[r2SCAN] tetragonal NbO6Pb2Sc in P4/mmm (remark: doubtful): effective mass of electrons = 0.47 mₑ
[r2SCAN] K2Ti2O5 in C2/m: effective mass of electrons = 2.90 mₑ
[r2SCAN+rVV10] monoclinic Cl4CsIn2Tl in P2/m: effective mass of electrons = 0.44 mₑ
[LAK] tetragonal MgNOY in P4/mmm: effective mass of electrons = 0.34 mₑ
[r2SCAN] tetragonal Br5ClPtTl2 in I4mm: effective mass of electrons = 0.48 mₑ
[r2SCAN+rVV10] Tl3SCl in C2/m: effective mass of electrons = 0.42 mₑ
[r2SCAN] monoclinic Ag3Cr3S8Ti in Cm: effective mass of electrons = 1.50 mₑ
[r2SCAN] rhombohedral Al2BaGeO6 in R-3: effective mass of electrons = 0.56 mₑ